r2SCAN gives Zr12Al5InN6 (space group P-62m) a cell volume V (Z = 1) of 397.9 Å³ and a volume per atom of 16.58 Å³.